Computed values

O9Se3Sm2 [P-1] by HSE06 (remark: 4f levels left out) -> computed band gap 5.27 eV